First-principles data

* hexagonal Zr4B2SbS (P-6m2): DFT (r2SCAN) D_calc 6.301 g/cc, ⟨d_NN⟩ 2.525 Å, unit cell dimension a 3.527 Å, lattice constant c 13.22 Å, mean bond length between the B site and its 6 nearest neighbours 2.412 Å
* cubic Ni4MgY (F-43m): DFT (r2SCAN) D_calc 6.92 g/cc, ΔE vs. competing phases -42 meV/atom, cohesive energy E_c 4.40 eV atom⁻¹, DOS(E_F) 0.56 per eV per atom
* Ga2TeSe (P63mc): r2SCAN+D4 D_calc 5.22 g/cc, ΔE vs. competing phases 33 meV/atom
* orthorhombic In3Cu2La3 (Cmcm): DFT (r2SCAN) D_calc 7.05 g/cc, ΔE vs. competing phases 42 meV/atom, cohesive energy E_c 3.82 eV atom⁻¹, DOS(E_F) 0.85 per eV per atom
* tetragonal ordered HgTe0.5S0.5 (I-42d): r2SCAN+rVV10 D_calc 7.80 g/cc, ΔE vs. competing phases 35 meV/atom, cohesive energy E_c 1.93 eV atom⁻¹, DOS(E_F) 0.00 per eV per atom
* amorphous ZnInSnOx (Zn:In:Sn = 46:35:19): r2SCAN+rVV10 (remark: a learned potential made the glass) material density 6.40 g/cc
* monoclinic SnAl3Pd4 (P2_1): DFT (PBEsol) D_calc 8.51 g/cc, ΔE vs. competing phases 45 meV/atom, DOS(E_F) 0.21 per eV per atom
* YSn (Cmcm): DFT (r2SCAN) D_calc 6.26 g/cc, ΔE vs. competing phases -17 meV/atom, cohesive energy E_c 4.54 eV atom⁻¹, DOS(E_F) 0.53 per eV per atom
* rhombohedral Be4Mg3CO2N2 (R-3m): DFT (r2SCAN) D_calc 3.15 g/cc, ΔE vs. competing phases 10 meV/atom, cohesive energy E_c 5.16 eV atom⁻¹
* SrB2Se4 (Cccm): DFT (r2SCAN) D_calc 4.42 g/cc, ΔE vs. competing phases 9 meV/atom, cohesive energy E_c 4.29 eV atom⁻¹
* amorphous Sb-Se-Te (20 at.% Se and 20 at.% Te, balance Sb): r2SCAN+rVV10 (remark: a learned potential made the glass) material density 5.842 g/cc, elastic modulus (E) 23.847 GPa, mean coordination number (MCN) 2.733, average bond length 2.826 Å, energy of formation -0.009 eV atom⁻¹
* KZnBi (P4/nmm): DFT (PBEsol) D_calc 5.794 g/cc, ⟨d_NN⟩ 3.069 Å, unit cell dimension a 4.720 Å, lattice constant c 8.065 Å, mean bond length between the Zn site and its 4 nearest neighbours 2.853 Å
* orthorhombic Na2S3 (disodium trisulfide) (Fdd2): DFT (r2SCAN) D_calc 1.844 g/cc, ⟨d_NN⟩ 2.373 Å, unit cell dimension a 10.46 Å, cell parameter along the b axis 21.48 Å, mean bond length between the Na site and its 3 nearest neighbours 2.808 Å
* Zr0.56B0.25Ir0.14Si0.05 glass: DFT (r2SCAN) (remark: a learned potential made the glass) material density 7.92 g/cc
* amorphous Al69Ta13Zr10Sc8 oxide: r2SCAN+rVV10 (remark: a learned potential made the glass) material density 4.451 g/cc, elastic modulus (E) 138.503 GPa, cation coordination number (mean) 5.058, average bond length 1.905 Å, energy of formation -3.282 eV atom⁻¹
* rhombohedral SnCuIr3Ta3NaGeSb2 (R3m): DFT (r2SCAN) D_calc 11.05 g/cc, ΔE vs. competing phases 96 meV/atom, cohesive energy E_c 5.63 eV atom⁻¹, DOS(E_F) 0.21 per eV per atom
* RbH5P2O8 (C2/c): DFT (r2SCAN) D_calc 2.49 g/cc
* tetragonal BeBa3N2O (P4/mmm): DFT (r2SCAN) D_calc 5.334 g/cc, ⟨d_NN⟩ 2.187 Å, unit cell dimension a 4.054 Å, lattice constant c 8.809 Å, average distance from the Ba site to its first coordination shell 2.838 Å
* orthorhombic Ti2S (Pnnm): DFT (r2SCAN) D_calc 4.84 g/cc, ΔE vs. competing phases -46 meV/atom, cohesive energy E_c 5.32 eV atom⁻¹, DOS(E_F) 0.62 per eV per atom [expt.: density = 4.8 g/cm³]
* Fe2NbSb (P3m1): r2SCAN+rVV10 D_calc 8.60 g/cc, ΔE vs. competing phases 21 meV/atom, cohesive energy E_c 5.04 eV atom⁻¹, DOS(E_F) 0.18 per eV per atom
* Sc4AlN3 (P63/mmc): DFT (r2SCAN) D_calc 3.76 g/cc, ΔE vs. competing phases 38 meV/atom, cohesive energy E_c 5.99 eV atom⁻¹, DOS(E_F) 0.25 per eV per atom
* InHf3N5 (C2/m): DFT (r2SCAN) D_calc 10.05 g/cc, ΔE vs. competing phases 25 meV/atom, cohesive energy E_c 6.50 eV atom⁻¹
* monoclinic Th3B2C3 (P2/m): DFT (r2SCAN) D_calc 9.66 g/cc, ΔE vs. competing phases 4 meV/atom, cohesive energy E_c 7.17 eV atom⁻¹, DOS(E_F) 0.30 per eV per atom [expt.: density = 9.94 g/cm³ (from unit cell)]
* monoclinic Tb3Si2S8I (C2/c): r2SCAN+rVV10 D_calc 4.88 g/cc, ΔE vs. competing phases -3 meV/atom [expt.: density = 4.858 g/cm³ (single crystal, calculated from X-ray cell)]